First-principles data

Formula, Symmetry, System, Method, Result, experiment
rubidium indium plutonium bromide Rb2InPuBr6, "P2_1/c, No. 14", -, r2SCAN+U, computed least direct gap 1.65 eV; computed band gap with spin-orbit coupling 1.66 eV, -
cesium americium bromide Cs2AmBr6, "P-3m1, No. 164", -, HSE, computed least direct gap 0.85 eV, -
rubidium lanthanum molybdenum oxide RbLaMo2O8, "P4/nnc, No. 126", -, HSE, computed least direct gap 5.31 eV; computed band gap with spin-orbit coupling 5.31 eV, -
chalcopyrite LiInTe2, -, cell and ions relaxed in r2SCAN+rVV10, QSGW with the vertex, computed least direct gap 2.85 eV, band gap = 1.46 eV (chalcopyrite)